Computed values

formula, space group, functional, remark, result
Au₂SnBr₈, "C2/m, monoclinic", rev-vdW-DF2, -, magnetic moment per formula unit 0.00 μB
NaCl-type RbI, -, DFT-HSE06, -, net magnetic moment per formula unit 0.00 μB
Nb₂CCl₂ MXene, "P-3m1, trigonal", r²SCAN+rVV10, -, total magnetic moment 0.00 μB/formula unit
V₂NbMoO₈, "Cmmm, orthorhombic", DFT (LDA), another spin order may be lower, net moment 3.11 μB per formula unit
Mg2Ir5CoB2, P4/mbm, r²SCAN+rVV10, other calculations of this phase find no net moment, total magnetic moment 2.90 μB/formula unit
Zr₃Fe₈Ga, "P3m1, trigonal", DFT-r2SCAN, -, total magnetic moment 15.2 μB/formula unit
Sr₃MgNb₂O₉, "P-3m1, trigonal", DFT-r2SCAN, -, net magnetic moment 0.00 μB/formula unit
ZrVSe₄, "P2/m, monoclinic", DFT (LDA), -, magnetic moment 1.08 μB per formula unit
BiScNpO₆, "P-31c, trigonal", DFT-r2SCAN, -, net moment 1.00 μB per formula unit
Pd5B, P21/c, DFT-r2SCAN, -, net magnetic moment 0.00 μB per formula unit
Hf₃TaC₄, "Pm-3m, cubic", DFT-r2SCAN, -, net moment 0.00 μB per formula unit
MgMoPt₆, "P4/mmm, tetragonal", DFT-r2SCAN, -, total spin moment 0.00 μB per formula unit